Simulation summary

| Formula | Space group | Method | Result |
|---|---|---|---|
| ScMg3Pt3 intermetallic | No. 65 | r²SCAN | states at Fermi level with spin-orbit coupling 0.33 per eV per atom; cohesive energy with spin-orbit coupling 4.36 eV/atom |
| ZrAuGa | P63mc | r²SCAN | states at Fermi level with spin-orbit coupling 0.30 per eV per atom |